When EuSe2 in I4/mcm is calculated with HSEsol, the mean atomic volume is 26 Å³ per atom.

We ran DFT-r2SCAN on wurtzite CdO in P63mc and found that its root-mean-square displacement of Cd along one axis at 0 K is 0.043 Å and its root-mean-square displacement of O along one axis at 0 K is 0.060 Å.

When Al3Sr3Ge2SbO14 in P321 is calculated with DFT-r2SCAN, the Δa/a_0 in percent at a ΔV/V_0 of 1% is 0.39 and the % change in c per 1% change in cell volume is 0.23.

In experiments on undoped GaP (sphalerite, F-43m), the band gap is 2.24 eV (298 K). We ran DFT-r2SCAN on As incorporated on the Ga sublattice in zinc-blende GaP in F-43m (1 in 16) and found that its theoretical maximum gap around the Fermi energy is 0.688 eV and its theoretical E_LUMO − E_HOMO is 0.688 eV.

We ran r2SCAN+rVV10 on MnTeSe4 in C2/m (at 600 K) and found that its median group velocity of heat-carrying phonons along the direction of highest thermal conductivity is 1.6 km/s and its median lifetime of phonons carrying heat along the best-conducting direction is 5.0 ps.

When NaGeVSe3 in P21/m is calculated with r2SCAN+rVV10, the mean atomic volume is 23 Å³ per atom.

When InAsSe in Pnma is calculated with DFT-HSE06, the formation energy from the elements is -0.4 eV per atom.

When the (10-1) facet of Y6CN2 in C2/m is calculated with DFT-r2SCAN, the work function Φ is 3.3 eV.

When ordered Cd0.25Zn0.75Se0.75Te0.25 in R3m is calculated with PET-MAD-S 1.6 (machine-learned potential), the bulk modulus B_0 is 53 GPa.

When ZrLiRbBr6 in P-31c is calculated with r2SCAN+rVV10, the mean atomic volume is 34 Å³ per atom.

We ran r2SCAN with HSE06 band edges on Al incorporated on the Ga sublattice in Ga3Fe in P42/mnm (site 8j at 0.34 0.34 0.26, in the growth that favours it most) and found that its E_f(q = 0, E_F = E_VBM) is -0.01 eV and its E_f(q = -2, E_F = E_VBM) is 2.47 eV.

When C14H12CoN2O10 in P-1 is calculated with r2SCAN+rVV10 shifted to the HSE06 gap, the refractive index n (λ → ∞) is 1.76, the clamped-ion dielectric permittivity ε(∞) is 3.09, the refractive index at 589 nm is 1.81, the zero-frequency electronic birefringence Δn(0) is 0.439, the birefringence value (Δn) at λ = 589 nm is 0.499 and the Abbe number is 15.